Mg2SiSe4 [I-42m]; HSE06 hybrid DFT; calculated band gap E<sub>g</sub>: 3.77 eV
La2Zn [I4/mmm]; r2SCAN meta-GGA; net spin moment: 0.31 μ_B/atom
TiNb<sub>4</sub>Mo<sub>5</sub> [P4/mmm, no. 123], (110) surface, 9.0 Å slab; GGA-PBEsol; DOS near E<sub>F</sub> (about ±0.2 eV): 0.971 states/eV per atom
Y<sub>3</sub>GaN [Pm-3m, no. 221]; GGA-PBEsol; E<sub>f</sub>: -1.10 eV atom⁻¹
C<sub>6</sub>H<sub>6</sub>BrN<sub>5</sub> [P2<sub>1</sub>, no. 4]; r2SCAN+rVV10 shifted to the HSE06 gap; n (λ = 589 nm, E at 41° to a): 1.67; n at 589 nm along the indicatrix axis 41° from the crystallographic c axis: 1.95; refractive index along the b axis at 589 nm: 2.01
HfZr<sub>2</sub>In [P4/mmm, no. 123]; r2SCAN meta-GGA; interband ε<sub>2</sub> at 3 eV: 14; interband ε<sub>2</sub> at 5 eV: 6.3
SrScSn [P4/nmm, no. 129]; r2SCAN meta-GGA; R(450 nm): 42 %; R(550 nm): 44 %; R(633 nm): 44 %; R(650 nm): 44 %
Bi<sub>4</sub>(P<sub>2</sub>Se<sub>6</sub>)<sub>3</sub> [P-1, no. 2], nitrogen substitutional on selenium (N<sub>Se</sub>), lattice site 2i, frac. coords [0.3, 0.19, 0.24]; r2SCAN+rVV10 with HSE06 band edges (remark: further charges may be stable); unpaired electron number in the q = 0 state: 1; unpaired electron number in the q = -1 state: 0.00